Calculations on tetragonal Fe7Mn [#139] with MEAM (force field) yield a unit cell volume (16 atoms) of 188.5 Å³ and a volume per atom of 11.78 Å³. Calculations on trigonal Ag2Se6TiV2 [#162] with MACE-MPA-0 (machine-learned potential) yield a unit cell volume (Z = 1) of 232.7 Å³. With DFT (LDA), we obtain for LiCu3 [Pm-3m] a unit cell volume (Z = 1) of 43.48 Å³. With DFT-r2SCAN, we obtain for hexagonal In2Pt3Sr [#183] a unit cell volume of 127.0 Å³ and a number of formula units Z of 1. Calculations on tetragonal Ag6Ca3MgSc2 [#107] with GAM yield a unit cell volume of 578.3 Å³, a number of atoms in the cell of 24 and a volume per atom of 24.10 Å³. With DFT-r2SCAN, we obtain for tetragonal Mo2NZr [#129] a unit cell volume (8 atoms) of 112.0 Å³. With DFT-HSE06, we obtain for TiP-type ZrAs [P63/mmc] a unit cell volume (Z = 4) of 161.5 Å³. With LDA+U, we obtain for rhombohedral BiKO6Zr2 [#146] a unit cell volume (hexagonal axes) of 411.3 Å³ and a number of formula units Z of 3. With DFT-r2SCAN, we obtain for KEu2CuS6 [Fddd] a unit cell volume (Z = 16) of 3862 Å³ and a volume per atom of 24.14 Å³. With DFT-PBE, we obtain for tetragonal Ba2BiO6Ta [#123] a unit cell volume of 162.6 Å³ and a number of formula units Z of 1. Calculations on Ac2O2BrCl [P4mm] with MACE-MPA-0 (machine-learned potential) yield a unit cell volume of 136.2 Å³ and a number of atoms in the cell of 6. With DFT-r2SCAN, we obtain for cubic ordered Sc0.25Al0.75N [#221] a unit cell volume (8 atoms) of 73.46 Å³ and a volume per atom of 9.183 Å³. With DFT-HSE06, we obtain for tetragonal Ba3In2O5Te [#123] a unit cell volume of 216.6 Å³ and a number of formula units Z of 1. Calculations on Hg2GeSe4 [Fd-3m] with r2SCAN+rVV10 yield a unit cell volume (Z = 8) of 1422 Å³ and a volume per atom of 25.40 Å³. Calculations on cubic Cl6Cs2MgSn [#225] with DFT-r2SCAN yield a unit cell volume (Z = 4) of 1204 Å³. Calculations on HgSe [Pnma] with HSE06+D3(BJ) yield a unit cell volume (8 atoms) of 211.4 Å³ and a volume per atom of 26.43 Å³. Calculations on tetragonal Ga2Ti3 [#127] with DFT-r2SCAN yield a unit cell volume of 164.6 Å³ and a number of formula units Z of 2. With MACE-MPA-0 (machine-learned potential), we obtain for Zr3PtPdNiCd3 [P-62m] a unit cell volume (Z = 2) of 342.3 Å³. Calculations on α-quartz GeO2 [#152] with DFT-PBEsol yield a unit cell volume of 122.8 Å³ and a number of formula units Z of 3. With PET-OMAD-S (machine-learned potential), we obtain for monoclinic S3Sc6Se2Te [#5] a unit cell volume (24 atoms) of 458.5 Å³. Calculations on hexagonal Fe3Mn [#194] with SevenNet-0 (machine-learned potential) yield a unit cell volume of 85.97 Å³ and a number of atoms in the cell of 8. With DFT-r2SCAN, we obtain for tetragonal CuNb2 [#129] a unit cell volume (Z = 2) of 96.48 Å³. With PET-OMat-S (machine-learned potential), we obtain for orthorhombic AlAs2B3P2 [#42] a unit cell volume of 479.5 Å³ and a number of formula units Z of 4. Calculations on orthorhombic CaCo2LaSi4 [#38] with N12 yield a unit cell volume of 263.6 Å³, a number of atoms in the cell of 16 and a volume per atom of 16.47 Å³.